First-principles data

Task: estimate the r2SCAN result for BaPt(BO3)2 [R-3].
Answer: avg. Bader vol. (Ba) 24.6 Å3, avg. Bader vol. (Pt) 12.4 Å3, avg. Bader vol. (B) 1.7 Å3 and avg. Bader vol. (O) 14.1 Å3

Q: What does r2SCAN+SOC give for holes in ScTaO4 [Pnc2]?
A: The thermopower at 900 K for a doping level of 1e+18 cm⁻³ is 878 μV/K, the thermopower at 900 K for a doping level of 1e+19 cm⁻³ is 680 μV/K, the thermopower at 900 K for a doping level of 1e+20 cm⁻³ is 482 μV/K and the thermopower at 900 K for a doping level of 1e+21 cm⁻³ is 284 μV/K.